DFT results

* LiZnC₁₂ (space group P6/mmm, #191): r2SCAN cell volume 167.2 Å³, number of atoms in the cell 14
* SmAg2In (space group I4/mmm): r2SCAN cell volume 180.0 Å³, number of formula units Z 2, volume per atom 22.50 Å³
* Pd₃Sn (space group P-6m2, #187): PBE cell volume 70.79 Å³, number of formula units Z 1, volume per atom 17.70 Å³
* GaAlNP (space group P3m1, #156): HISS cell volume (Z = 2) 119.6 Å³
* lithium aluminum bromide (space group I-4, #82): r²SCAN+rVV10 cell volume 356.4 Å³, number of atoms in the cell 12
* AsP (space group Pnma, #62): r²SCAN+D4 cell volume (Z = 4) 173.3 Å³
* B₃AsSe₂ (space group P3m1, #156): r²SCAN+rVV10 cell volume 92.22 Å³, number of formula units Z 1
* GaAl₅N₄As₂ (space group P3m1, #156): PET-OMAD-S (machine-learned potential) cell volume 167.5 Å³, number of atoms in the cell 12, volume per atom 13.96 Å³
* NbMoSi₄C₆ (space group Pmm2, #25): r2SCAN cell volume 136.8 Å³, number of formula units Z 1, volume per atom 11.40 Å³
* ScCo₂Zr (space group Fm-3m, #225): PBEsol cell volume (Z = 4) 241.9 Å³
* CrTi₂N₃ (space group P-3m1, #164): MACE-MPA-0 (machine-learned potential) cell volume 54.60 Å³, number of formula units Z 1
* NaAgSe (space group F-43m): PET-OMAD-S+D3(BJ) (machine-learned potential) cell volume 252.2 Å³, number of atoms in the cell 12, volume per atom 21.01 Å³
* Rb₃Na₂I₅ (space group Immm, #71): r²SCAN+D3(BJ)-ATM cell volume 813.6 Å³, number of formula units Z 2
* Si₂CGe (space group P-6m2, #187): rev-vdW-DF2 cell volume 77.31 Å³, number of atoms in the cell 4
* aluminium monosulfide (space group Pnnm, #58): PBEsol cell volume (8 atoms) 180.6 Å³, volume per atom 22.57 Å³
* Mg₂SSe (space group R-3m, #166): BEEF-vdW cell volume (hexagonal axes, 12 atoms) 234.0 Å³
* LaGdF₆ (space group P-6m2, #187): r2SCAN cell volume 103.6 Å³, number of atoms in the cell 8
* Zr₄As₅ (space group P6₃/mmc, #194): r2SCAN cell volume 393.3 Å³, number of atoms in the cell 18, volume per atom 21.85 Å³
* lead thiosilicate (space group P2₁/c, #14): r2SCAN cell volume (28 atoms) 724.1 Å³
* SnSi₃ (space group P3m1, #156): PBE cell volume 95.81 Å³, number of formula units Z 1
* W₂SSe₃ (space group Pmn2₁, #31): PBE+D3(BJ) cell volume 231.2 Å³, number of formula units Z 2
* thorium monosulphide (space group Fm-3m, #225): PET-OMat (a learned potential that was trained on PBE), at its own relaxed structure and not DFT's cell volume (Z = 4) 187.0 Å³
* Y₃PdAg₂ (space group P4/mmm, #123): BEEF-vdW cell volume 142.1 Å³, number of formula units Z 1
* C₁₈H₆S₃ (space group P2₁, #4): r²SCAN+rVV10 cell volume 594.5 Å³, number of atoms in the cell 54
* TiNi₂Si₂ (space group Fmmm, #69): AM05 cell volume (Z = 4) 251.3 Å³
* B₂NP (space group Cm, #8): GFN1-xTB (tight binding) cell volume (8 atoms) 78.61 Å³, volume per atom 9.827 Å³
* HfWC2 (space group R3m): r2SCAN cell volume (hexagonal axes) 136.8 Å³, number of formula units Z 3
* ScTaS₄ (space group P2/m, #10): r²SCAN+rVV10 cell volume (Z = 1) 127.1 Å³, volume per atom 21.18 Å³
* Ge₃Si₃N₈ (space group P-6, #174): LDA cell volume 154.4 Å³, number of atoms in the cell 14
* Bi₈Al₂CrSi₉O₃₆ (space group P1, #1): r2SCAN cell volume 789.0 Å³, number of atoms in the cell 56
* FeCo₃ (space group Pm-3m, #221): r2SCAN cell volume (4 atoms) 44.24 Å³, volume per atom 11.06 Å³
* Ta6C2N (space group P-31m): r2SCAN cell volume (9 atoms) 122.2 Å³